{"compound": "Hf3Pd4Si4", "space_group": "Immm, No. 71", "system": "on the lattice of Nb3Pd4Si4", "method": "PET-OMat-S (machine-learned potential)", "Hill-averaged shear modulus G_H [GPa]": 88.81, "polycrystalline Young's modulus (Hill) [GPa]": 231.8, "Voigt-Reuss-Hill Poisson ratio ν_VRH": 0.305, "longitudinal acoustic velocity (polycrystalline average) [km s⁻¹]": 5.510, "isotropic aggregate V_S [km s⁻¹]": 2.917, "Debye temperature from elastic wave velocities [K]": 389.1}
{"compound": "Fr2KSbH2F4", "space_group": "I4/mmm, No. 139", "method": "hybrid DFT (HSE06)", "stiffness matrix element C13 [GPa]": 10.95, "stiffness matrix element C33 [GPa]": 36.79, "stiffness matrix element C44 [GPa]": 10.08, "Voigt-Reuss-Hill Poisson ratio ν_VRH": 0.268, "longitudinal acoustic velocity (polycrystalline average) [km s⁻¹]": 2.847, "isotropic aggregate V_S [km s⁻¹]": 1.603}
{"compound": "BaSe2S", "space_group": "P-421m, No. 113", "system": "electrons", "method": "HSE06 + SOC", "S (300 K, doping 1e+18 cm⁻³) [uV/K]": -460, "S (300 K, doping 1e+19 cm⁻³) [uV/K]": -266, "S (300 K, doping 1e+20 cm⁻³) [uV/K]": -103, "S (300 K, doping 1e+21 cm⁻³) [uV/K]": -38}
{"compound": "Pb2EuS3", "space_group": "P-3m1, No. 164", "method": "hybrid DFT (HSE06)", "calculated E_g [eV]": 1.02}
{"compound": "ordered Rb1.5Na0.5Te", "space_group": "Ibam, No. 72", "method": "r²SCAN+rVV10", "mean atomic volume [Å3/atom]": 42.2}
{"compound": "NaCu3TiSe4", "space_group": "P-43m", "method": "hybrid DFT (HSE06)", "HSE06 frequency of the strongest IR mode [1/cm]": 361, "band strength A of the most intense infrared absorption with the HSE06 hybrid functional [km/mol per formula unit]": 525, "total IR intensity per unit volume (HSE06) [km/mol per Å³]": 4.16, "relative contribution of the most intense peak to the total infrared intensity at the HSE06 level [%]": 61, "highest Γ-point phonon frequency without LO–TO splitting (HSE06) [1/cm]": 361}
{"compound": "Zr2CuSi", "space_group": "P42/nmc, No. 137", "method": "DFT (r2SCAN)", "calculated E_g [eV]": 0.00}
{"compound": "Sr2NiCu6Zn", "space_group": "C2/m", "method": "DFT (r2SCAN)", "imaginary part of the interband dielectric function at 0.5 eV": 78, "imaginary part of the interband dielectric function at 0.75 eV": 41, "imaginary part of the interband dielectric function at 1 eV": 31, "imaginary part of the interband dielectric function at 1.25 eV": 26, "imaginary part of the interband dielectric function at 1.5 eV": 23, "imaginary part of the interband dielectric function at 2 eV": 15}
{"compound": "InYO2", "space_group": "R-3m, No. 166", "method": "DFT (r2SCAN)", "mass per unit volume [g/cm³]": 5.877, "mean NN distance [Å]": 2.220, "lattice constant a [Å]": 3.443, "c-axis length [Å]": 19.46, "⟨d_NN⟩ (Y site, 2-fold coordination) [Å]": 2.213}
{"compound": "ordered Ba0.5Sr0.5Pd", "space_group": "Amm2, No. 38", "method": "DFT (r2SCAN)", "reflectance trough wavelength [nm]": 620, "reflectance at the local minimum of the reflection spectrum [%]": 40}
{"compound": "Rb4ZnH6", "space_group": "Cm", "method": "hybrid DFT (HSE06)", "calculated E_g [eV]": 4.11}
{"compound": "V2CSb", "space_group": "R-3m, No. 166", "method": "r²SCAN + SOC", "magnetic anisotropy energy density [MJ/m³]": 0.62, "magnetic anisotropy ΔE [meV per magnetic atom]": 0.11}
{"compound": "VMoIr6", "space_group": "P-6m2, No. 187", "method": "DFT (r2SCAN)", "imaginary part of the interband dielectric function at 3 eV": 40, "imaginary part of the interband dielectric function at 5 eV": 12}
{"compound": "Mg2CdTeSe2", "space_group": "Cmc21, No. 36", "method": "r²SCAN+rVV10", "electron effective mass m* [mₑ]": 0.19}
{"compound": "FrTl2IF2", "space_group": "P21/m, No. 11", "method": "r²SCAN+rVV10", "EFG V_zz (Fr) [×10²¹ V/m²]": 18.4, "(V_xx − V_yy)/V_zz at the Fr site": 0.95, "EFG V_zz (I) [×10²¹ V/m²]": 8.64, "(V_xx − V_yy)/V_zz at the I site": 0.65, "I NQCC (absolute value) [MHz]": 144, "highest nuclear quadrupole resonance frequency of iodine [MHz]": 40.3}
{"compound": "Ca3BN3", "space_group": "P4/mmm", "method": "DFT (r2SCAN)", "α_V/3 at 100 K [×10⁻⁶ K⁻¹]": 5.8, "α_V/3 at 200 K [×10⁻⁶ K⁻¹]": 10.4, "α_V/3 at 300 K [×10⁻⁶ K⁻¹]": 12.1, "α_V/3 at 400 K [×10⁻⁶ K⁻¹]": 12.8, "α_V/3 at 500 K [×10⁻⁶ K⁻¹]": 13.2, "α_V/3 at 700 K [×10⁻⁶ K⁻¹]": 13.6}